DFT results

## alpha-CuInSe$_{2}$
r2SCAN+D3 results
cell volume V: 386.6 Å³
number of formula units Z: 4
volume per atom: 24.16 Å³

## hexagonal V$_{4}$SnC$_{2}$Se (No. 187)
DFT (PBEsol) results
cell volume V: 99.82 Å³
number of formula units Z: 1

## orthorhombic RhCo$_{3}$ (No. 44)
PET-OMat-S (machine-learned potential) results
cell volume V: 94.56 Å³
number of formula units Z: 2

## Ni2AsSe2 (P63/mmc)
r2SCAN+rVV10 results
cell volume V: 166.7 Å³
number of formula units Z: 2

## orthorhombic ordered FeGa$_{0.25}$Al$_{0.75}$ (No. 47)
DFT (r2SCAN) results
cell volume V (8 atoms): 102.2 Å³

## hexagonal RbNiZn$_{3}$F$_{9}$ (No. 188)
PBE+U results
cell volume V (Z = 2): 516.6 Å³

## WC-type NbN (No. 187)
revTPSS results
cell volume V: 22.09 Å³
number of atoms in the cell: 2

## tetragonal ordered Hf$_{1.5}$Zr$_{0.5}$Sn (No. 115)
rev-vdW-DF2 results
cell volume V (6 atoms): 136.7 Å³
volume per atom: 22.78 Å³

## Er2AlS (Cmcm)
hybrid DFT (HSE06) results
cell volume V (Z = 4): 353.8 Å³
volume per atom: 22.11 Å³

## trigonal GaAlN$_{2}$ (No. 156)
DFT (r2SCAN) results
cell volume V: 43.67 Å³
number of formula units Z: 1

## orthorhombic HfAlSi (No. 43)
hybrid DFT (HSE06) results
cell volume V (Z = 8): 415.7 Å³

## rhombohedral Ca$_{2}$YTaO$_{6}$ (No. 148)
hybrid DFT (HSE06) results
cell volume V (hexagonal axes): 402.0 Å³
number of formula units Z: 3